First-principles data

Q: What does DFT-r2SCAN give for Cu2In2SeS3 (C2, #5)?
A: The bulk-to-shear modulus ratio is 2.68, the speed of longitudinal sound waves is 4.58 km s⁻¹, the transverse speed of sound is 2.29 km s⁻¹, the mean sound velocity vm is 2.56 km s⁻¹, the Debye characteristic temperature is 273 K and the glass limit of κ_lat is 0.65 W/m·K.

Q: What does r2SCAN+rVV10 give for C30H18O6 (P-1)?
A: The bulk-to-shear modulus ratio is 2.39, the speed of longitudinal sound waves is 3.50 km s⁻¹, the transverse speed of sound is 1.81 km s⁻¹, the mean sound velocity vm is 2.03 km s⁻¹, the Debye characteristic temperature is 284 K and the glass limit of κ_lat is 0.87 W/m·K.

Q: What does DFT-r2SCAN give for Ca2MgNi4As3 (P-4m2, #115) (remark: metallic, and in good metals electrons carry most of the heat)?
A: The bulk-to-shear modulus ratio is 2.39, the speed of longitudinal sound waves is 5.26 km s⁻¹, the transverse speed of sound is 2.73 km s⁻¹, the mean sound velocity vm is 3.05 km s⁻¹, the Debye characteristic temperature is 358 K and the glass limit of κ_lat is 0.93 W/m·K.

Task: estimate the DFT-r2SCAN result for ScZnGa4 (Immm, #71) (remark: metallic, and in good metals electrons carry most of the heat).
Answer: bulk-to-shear modulus ratio 2.19, speed of longitudinal sound waves 4.51 km s⁻¹, transverse speed of sound 2.41 km s⁻¹, mean sound velocity vm 2.69 km s⁻¹, Debye characteristic temperature 312 K and glass limit of κ_lat 0.79 W/m·K

Q: What does DFT-r2SCAN give for FeAl (R-3m) (remark: metallic, and in good metals electrons carry most of the heat)?
A: The bulk-to-shear modulus ratio is 1.99, the speed of longitudinal sound waves is 6.55 km s⁻¹, the transverse speed of sound is 3.59 km s⁻¹, the mean sound velocity vm is 4.00 km s⁻¹, the Debye characteristic temperature is 505 K and the glass limit of κ_lat is 1.4 W/m·K.

Q: What does DFT-r2SCAN give for Ga8O5(BO4)(BO3)3 (Cm, #8)?
A: The bulk-to-shear modulus ratio is 2.06, the speed of longitudinal sound waves is 7.41 km s⁻¹, the transverse speed of sound is 4.02 km s⁻¹, the mean sound velocity vm is 4.49 km s⁻¹, the Debye characteristic temperature is 596 K and the glass limit of κ_lat is 1.7 W/m·K.

Q: What does DFT-r2SCAN give for BaSr3Sn4O12 (Pm, #6)?
A: The bulk-to-shear modulus ratio is 1.98, the speed of longitudinal sound waves is 6.39 km s⁻¹, the transverse speed of sound is 3.51 km s⁻¹, the mean sound velocity vm is 3.91 km s⁻¹, the Debye characteristic temperature is 489 K and the glass limit of κ_lat is 1.3 W/m·K.

Q: What does DFT-r2SCAN give for Sc2CrRu5B2 (P4/mbm, #127) (remark: metallic, and in good metals electrons carry most of the heat)?
A: The bulk-to-shear modulus ratio is 2.15, the speed of longitudinal sound waves is 6.78 km s⁻¹, the transverse speed of sound is 3.63 km s⁻¹, the mean sound velocity vm is 4.06 km s⁻¹, the Debye characteristic temperature is 516 K and the glass limit of κ_lat is 1.4 W/m·K.

Q: What does DFT-r2SCAN give for Cs2Ni3S4 (Fmmm, #69)?
A: The bulk-to-shear modulus ratio is 2.76, the speed of longitudinal sound waves is 2.96 km s⁻¹, the transverse speed of sound is 1.46 km s⁻¹, the mean sound velocity vm is 1.64 km s⁻¹, the Debye characteristic temperature is 168 K and the glass limit of κ_lat is 0.39 W/m·K.

Q: What does r2SCAN+rVV10 give for C18H48Ge4Si (R3)?
A: The bulk-to-shear modulus ratio is 1.85, the speed of longitudinal sound waves is 3.38 km s⁻¹, the transverse speed of sound is 1.90 km s⁻¹, the mean sound velocity vm is 2.11 km s⁻¹, the Debye characteristic temperature is 302 K and the glass limit of κ_lat is 0.92 W/m·K.

Q: What does r2SCAN+rVV10 give for Cs2PdSe2 (Immm, #71)?
A: The bulk-to-shear modulus ratio is 2.91, the speed of longitudinal sound waves is 2.87 km s⁻¹, the transverse speed of sound is 1.39 km s⁻¹, the mean sound velocity vm is 1.56 km s⁻¹, the Debye characteristic temperature is 147 K and the glass limit of κ_lat is 0.31 W/m·K.

Task: estimate the DFT-r2SCAN result for Nb5Ir4Pt (P4/mmm, #123) (remark: metallic, and in good metals electrons carry most of the heat).
Answer: bulk-to-shear modulus ratio 2.41, speed of longitudinal sound waves 5.29 km s⁻¹, transverse speed of sound 2.73 km s⁻¹, mean sound velocity vm 3.06 km s⁻¹, Debye characteristic temperature 362 K and glass limit of κ_lat 0.95 W/m·K

Q: What does DFT-r2SCAN give for Ba2RhZn3 (Fmmm, #69) (remark: metallic, and in good metals electrons carry most of the heat)?
A: The bulk-to-shear modulus ratio is 3.23, the speed of longitudinal sound waves is 2.97 km s⁻¹, the transverse speed of sound is 1.39 km s⁻¹, the mean sound velocity vm is 1.57 km s⁻¹, the Debye characteristic temperature is 156 K and the glass limit of κ_lat is 0.36 W/m·K.

Q: What does DFT-r2SCAN give for Ca4SeS3 (P4/mmm)?
A: The bulk-to-shear modulus ratio is 1.42, the speed of longitudinal sound waves is 6.24 km s⁻¹, the transverse speed of sound is 3.76 km s⁻¹, the mean sound velocity vm is 4.15 km s⁻¹, the Debye characteristic temperature is 430 K and the glass limit of κ_lat is 0.92 W/m·K.

Q: What does r2SCAN+rVV10 give for TaTeSe (P21/m, #11) (remark: metallic, and in good metals electrons carry most of the heat)?
A: The bulk-to-shear modulus ratio is 1.48, the speed of longitudinal sound waves is 2.76 km s⁻¹, the transverse speed of sound is 1.65 km s⁻¹, the mean sound velocity vm is 1.82 km s⁻¹, the Debye characteristic temperature is 185 K and the glass limit of κ_lat is 0.39 W/m·K.

Task: estimate the DFT-r2SCAN result for Ca7Mg2N6 (C2/m, #12).
Answer: bulk-to-shear modulus ratio 1.77, speed of longitudinal sound waves 7.10 km s⁻¹, transverse speed of sound 4.03 km s⁻¹, mean sound velocity vm 4.48 km s⁻¹, Debye characteristic temperature 527 K and glass limit of κ_lat 1.3 W/m·K

Task: estimate the DFT-r2SCAN result for Pd2Pt2In (C2/c) (remark: metallic, and in good metals electrons carry most of the heat).
Answer: bulk-to-shear modulus ratio 4.05, speed of longitudinal sound waves 4.15 km s⁻¹, transverse speed of sound 1.79 km s⁻¹, mean sound velocity vm 2.02 km s⁻¹, Debye characteristic temperature 239 K and glass limit of κ_lat 0.68 W/m·K

Q: What does r2SCAN+rVV10 give for CsK3ZnSb2 (P63/mmc, #194)?
A: The bulk-to-shear modulus ratio is 2.47, the speed of longitudinal sound waves is 2.64 km s⁻¹, the transverse speed of sound is 1.35 km s⁻¹, the mean sound velocity vm is 1.52 km s⁻¹, the Debye characteristic temperature is 132 K and the glass limit of κ_lat is 0.25 W/m·K.

Task: estimate the DFT-r2SCAN result for Ag2As3 (C2/m).
Answer: bulk-to-shear modulus ratio 4.02, speed of longitudinal sound waves 3.57 km s⁻¹, transverse speed of sound 1.54 km s⁻¹, mean sound velocity vm 1.74 km s⁻¹, Debye characteristic temperature 182 K and glass limit of κ_lat 0.46 W/m·K

Q: What does DFT-r2SCAN give for Nb6InSn (Pm-3, #200) (remark: metallic, and in good metals electrons carry most of the heat)?
A: The bulk-to-shear modulus ratio is 9.89, the speed of longitudinal sound waves is 4.64 km s⁻¹, the transverse speed of sound is 1.38 km s⁻¹, the mean sound velocity vm is 1.58 km s⁻¹, the Debye characteristic temperature is 177 K and the glass limit of κ_lat is 0.59 W/m·K.

Task: estimate the DFT-r2SCAN result for Ca2SiO4 (P21/c, #14).
Answer: bulk-to-shear modulus ratio 2.16, speed of longitudinal sound waves 7.17 km s⁻¹, transverse speed of sound 3.84 km s⁻¹, mean sound velocity vm 4.29 km s⁻¹, Debye characteristic temperature 537 K and glass limit of κ_lat 1.5 W/m·K

Q: What does DFT-r2SCAN give for HfCu3Si2 (C2/m, #12) (remark: metallic, and in good metals electrons carry most of the heat)?
A: The bulk-to-shear modulus ratio is 2.49, the speed of longitudinal sound waves is 5.25 km s⁻¹, the transverse speed of sound is 2.69 km s⁻¹, the mean sound velocity vm is 3.01 km s⁻¹, the Debye characteristic temperature is 374 K and the glass limit of κ_lat is 1.0 W/m·K.

Q: What does r2SCAN+rVV10 give for BiIn2Te3 (Immm, #71) (remark: metallic, and in good metals electrons carry most of the heat)?
A: The bulk-to-shear modulus ratio is 2.36, the speed of longitudinal sound waves is 3.08 km s⁻¹, the transverse speed of sound is 1.60 km s⁻¹, the mean sound velocity vm is 1.79 km s⁻¹, the Debye characteristic temperature is 169 K and the glass limit of κ_lat is 0.35 W/m·K.

Q: What does DFT-r2SCAN give for CaSc5S6 (C2/m, #12) (remark: metallic, and in good metals electrons carry most of the heat)?
A: The bulk-to-shear modulus ratio is 1.67, the speed of longitudinal sound waves is 7.14 km s⁻¹, the transverse speed of sound is 4.12 km s⁻¹, the mean sound velocity vm is 4.57 km s⁻¹, the Debye characteristic temperature is 516 K and the glass limit of κ_lat is 1.2 W/m·K.